First-principles data

crystal & symmetry & theory & volume [Å³ per atom] \\
\hline
La4 Li1 S8 Y1 & I4̄, no. 82 & r2SCAN & 23.1 \\